DFT results

* tetragonal CdIn2SnAs4 [No. 121]: r2SCAN+rVV10 net magnetic moment μ 0.00 Bohr magnetons per atom
* tetragonal ScTiP [No. 129]: r2SCAN net magnetic moment μ 0.15 Bohr magnetons per atom